When W5Al [Cmmm] is calculated with r2SCAN, the average Bader charge of W is -0.29 e and the average Bader charge of Al is 1.44 e. When AgGaCl5 [C2/c] is calculated with r2SCAN+rVV10, the V_zz at the Ag nucleus is -5.79 ×10²¹ V/m², the η of the EFG at Ag is 0.21, the V_zz at the Ga nucleus is -4.54 ×10²¹ V/m², the η of the EFG at Ga is 0.39, the modulus of the gallium nuclear quadrupole coupling e²Qq/h is 18.8 MHz and the max. NQR freq. (Ga) is 9.62 MHz.